First-principles data

| crystal | space group | functional | volume per atom [A^3/atom] |
|---|---|---|---|
| K3Mo2O6F3 | #194 | r²SCAN | 15.9 |
| Fe2CoBe | #216 | r²SCAN | 10.4 |